Simulation summary

AlCd3Zn2 (Cmmm) / HSE03 / unit cell volume (12 atoms) 238.0 Å³
Zr2VPt9 (P4/mmm) / DFT-r2SCAN / volume of the conventional unit cell 190.0 Å³ / number of formula units Z 1